Compound & Space group & Functional & Result \\
\hline
tetragonal spinel NiCr₂O₄ & - & PBE+U & conventional cell volume (28 atoms) 299.0 Å³ \\
RbNb₄O₅F & P4/mmm & r2SCAN & unit cell volume (11 atoms) 147.6 Å³; volume per atom 13.42 Å³ \\